First-principles data

[r2SCAN meta-GGA] CrTaP (space group No. 62): electrons per atom (filled shells, Ta 5d) = 4.2, band centre from the Fermi level (filled shells, Ta 5d) = -3.27 eV, electrons per atom (filled shells, Cr 3d) = 5.3, band centre from the Fermi level (filled shells, Cr 3d) = -2.18 eV, electrons per atom (filled shells, P 3p) = 3.6, band centre from the Fermi level (filled shells, P 3p) = -5.57 eV
[r²SCAN+rVV10] C₂₀H₂₂CdN₈O₆ (space group No. 2): bulk over shear modulus = 2.37, longitudinal sound speed = 3.55 km/s, transverse sound speed = 1.84 km/s, mean sound speed = 2.06 km/s, Debye temperature = 290 K, minimum lattice thermal conductivity = 0.90 W/(m K)